compound & space group & system & method & remark & result \\
\hline
Rb2SnCl6 & Fm-3m & holes & r2SCAN+SOC & - & Seebeck coefficient at 300 K (doping 1e+18 per cm³) 721 μV/K; Seebeck coefficient at 300 K (doping 1e+19 per cm³) 523 μV/K; Seebeck coefficient at 300 K (doping 1e+20 per cm³) 327 μV/K; Seebeck coefficient at 300 K (doping 1e+21 per cm³) 141 μV/K \\
DyIr3B2 & P6/mmm, No. 191 & conduction electrons & DFT-HSE06 & - & Seebeck coefficient at 300 K (doping 1e+18 per cm³) -6 μV/K; Seebeck coefficient at 300 K (doping 1e+19 per cm³) -6 μV/K; Seebeck coefficient at 300 K (doping 1e+20 per cm³) -6 μV/K; Seebeck coefficient at 300 K (doping 1e+21 per cm³) -7 μV/K \\
zircon-type TbAsO$_4$ & - & electron transport & DFT-HSE06 & - & Seebeck coefficient at 300 K (doping 1e+18 per cm³) -390 μV/K; Seebeck coefficient at 300 K (doping 1e+19 per cm³) -200 μV/K; Seebeck coefficient at 300 K (doping 1e+20 per cm³) -62 μV/K \\
BaMgH$_4$ & Cmcm & electron transport & HSE06+SOC & - & Seebeck coefficient at 300 K (doping 1e+18 per cm³) -516 μV/K; Seebeck coefficient at 300 K (doping 1e+19 per cm³) -321 μV/K; Seebeck coefficient at 300 K (doping 1e+20 per cm³) -145 μV/K; Seebeck coefficient at 300 K (doping 1e+21 per cm³) -58 μV/K \\
15R-ZnS & - & electron transport & HSE06+SOC & - & Seebeck coefficient at 300 K (doping 1e+18 per cm³) -290 μV/K; Seebeck coefficient at 300 K (doping 1e+20 per cm³) -32 μV/K \\
TbPO4 & I41/amd & holes & r2SCAN+SOC & - & Seebeck coefficient at 300 K (doping 1e+18 per cm³) 683 μV/K; Seebeck coefficient at 300 K (doping 1e+19 per cm³) 486 μV/K; Seebeck coefficient at 300 K (doping 1e+20 per cm³) 292 μV/K; Seebeck coefficient at 300 K (doping 1e+21 per cm³) 144 μV/K \\
hexacelsian (BaAl$_2$Si$_2$O$_8$) & P$\bar{3}$ & holes & r2SCAN+SOC & The holes are so heavy that they may hop rather than move in bands, which the calculation assumes & Seebeck coefficient at 300 K (doping 1e+18 per cm³) 802 μV/K; Seebeck coefficient at 300 K (doping 1e+19 per cm³) 604 μV/K; Seebeck coefficient at 300 K (doping 1e+20 per cm³) 406 μV/K; Seebeck coefficient at 300 K (doping 1e+21 per cm³) 211 μV/K \\
Ag$_2$SnSeS$_2$ & Cmc2$_1$ & electron transport & r2SCAN+SOC & The undoped crystal's own electrons and holes change the coefficient by 10 μV/K or more up to 10¹⁸ per cm³ at 600 K and up to 10¹⁹ at 900 K, and the second set's often at heavier doping and lower temperature too. Those values hang on the gap, and on giving electrons and holes the same relaxation time. r2SCAN usually makes a gap too narrow. HSE06 gives these bands a gap of 1.04 eV & Seebeck coefficient at 300 K (doping 1e+18 per cm³) -210 μV/K; Seebeck coefficient at 300 K (doping 1e+19 per cm³) -75 μV/K; Seebeck coefficient at 300 K (doping 1e+20 per cm³) -25 μV/K \\
MgPdF$_6$ & R$\bar{3}$ & holes & HSE06+SOC & The holes are so heavy that they may hop rather than move in bands, which the calculation assumes & Seebeck coefficient at 300 K (doping 1e+18 per cm³) 779 μV/K; Seebeck coefficient at 300 K (doping 1e+19 per cm³) 580 μV/K; Seebeck coefficient at 300 K (doping 1e+20 per cm³) 383 μV/K; Seebeck coefficient at 300 K (doping 1e+21 per cm³) 190 μV/K \\
Na2ThF6 & P321 & electrons & r2SCAN+SOC & The electrons are so heavy that they may hop rather than move in bands, which the calculation assumes & Seebeck coefficient at 300 K (doping 1e+18 per cm³) -817 μV/K; Seebeck coefficient at 300 K (doping 1e+19 per cm³) -619 μV/K; Seebeck coefficient at 300 K (doping 1e+20 per cm³) -420 μV/K; Seebeck coefficient at 300 K (doping 1e+21 per cm³) -217 μV/K \\
BaSn & Cmcm & electrons & HSE06+SOC & - & Seebeck coefficient at 300 K (doping 1e+18 per cm³) -3 μV/K; Seebeck coefficient at 300 K (doping 1e+19 per cm³) -3 μV/K; Seebeck coefficient at 300 K (doping 1e+20 per cm³) -4 μV/K; Seebeck coefficient at 300 K (doping 1e+21 per cm³) -13 μV/K \\
As2Te5 & C2/m & holes & r2SCAN+SOC & The undoped crystal's own electrons and holes change the coefficient by 10 μV/K or more up to 10²⁰ per cm³ at 300 K, up to 10²⁰ at 600 K and up to 10²¹ at 900 K, and the second set's often at heavier doping and lower temperature too. Those values, of which some even have their sign reversed, hang on the overlap, and on giving electrons and holes the same relaxation time. r2SCAN can close a real gap. HSE06 gives these bands no gap & Seebeck coefficient at 300 K (doping 1e+18 per cm³) 15 μV/K; Seebeck coefficient at 300 K (doping 1e+19 per cm³) 23 μV/K; Seebeck coefficient at 300 K (doping 1e+20 per cm³) 62 μV/K; Seebeck coefficient at 300 K (doping 1e+21 per cm³) 39 μV/K \\
AuIn5S8 & F-43m & electrons & r2SCAN+SOC & The undoped crystal's own electrons and holes change the coefficient by 10 μV/K or more up to 10¹⁸ per cm³ at 300 K, up to 10¹⁹ at 600 K and up to 10¹⁹ at 900 K, and the second set's often at heavier doping and lower temperature too. Those values hang on the gap, and on giving electrons and holes the same relaxation time. r2SCAN usually makes a gap too narrow. HSE06 gives these bands a gap of 0.56 eV & Seebeck coefficient at 300 K (doping 1e+18 per cm³) -107 μV/K; Seebeck coefficient at 300 K (doping 1e+19 per cm³) -73 μV/K; Seebeck coefficient at 300 K (doping 1e+20 per cm³) -23 μV/K \\
CoAsO$_4$ & I4$_1$md & holes & r2SCAN+U+SOC & - & Seebeck coefficient at 300 K (doping 1e+18 per cm³) 719 μV/K; Seebeck coefficient at 300 K (doping 1e+19 per cm³) 521 μV/K; Seebeck coefficient at 300 K (doping 1e+20 per cm³) 326 μV/K; Seebeck coefficient at 300 K (doping 1e+21 per cm³) 157 μV/K \\
RhSbSe & P2$_1$3 & holes & HSE06+SOC & - & Seebeck coefficient at 300 K (doping 1e+18 per cm³) 523 μV/K; Seebeck coefficient at 300 K (doping 1e+19 per cm³) 328 μV/K; Seebeck coefficient at 300 K (doping 1e+20 per cm³) 160 μV/K; Seebeck coefficient at 300 K (doping 1e+21 per cm³) 54 μV/K \\
La$_3$AuSnS$_7$ & P6$_3$ & electron transport & r2SCAN+SOC & - & Seebeck coefficient at 300 K (doping 1e+18 per cm³) -634 μV/K; Seebeck coefficient at 300 K (doping 1e+19 per cm³) -436 μV/K; Seebeck coefficient at 300 K (doping 1e+20 per cm³) -245 μV/K; Seebeck coefficient at 300 K (doping 1e+21 per cm³) -70 μV/K \\